Calculated properties

Task: estimate the r²SCAN result for MgSrTl2F6 (space group C2/m, no. 12).
Answer: nearest-neighbour bond length d(Mg–F) 1.99 angstrom, nearest-neighbour bond length d(Sr–F) 2.38 angstrom and nearest-neighbour bond length d(Tl–F) 2.79 angstrom